Simulation summary

When C5FeO5 [C2/c] (+1% biaxial strain in the (001) plane) is calculated with G0W0+BSE, the energy of the lowest bright exciton is 3.783 eV and the refractive index at 589 nm with excitons is 1.706.
When MgPtO3 [P6322] is calculated with G0W0+BSE, the energy of the lowest bright exciton is 3.488 eV.